Calculated properties

YScN2 in P-4m2 by PBEsol => long-wavelength refractive index (mean over directions) 2.617